DFT results

* W2C (P-31m): revTPSS volume of the unit cell 110.8 Å³, number of atoms in the cell 9
* TbPtSn (P-62m): r2SCAN meta-GGA unit cell volume 195.2 Å³, number of atoms in the cell 9
* LiCuIn2Se2S2 (C2): PBEsol+D3 volume of the unit cell 361.7 Å³, number of formula units Z 2
* K2CdCl4 (C2/m): SevenNet-0+D3(BJ) (machine-learned potential) conventional cell volume 379.3 Å³, number of atoms in the cell 14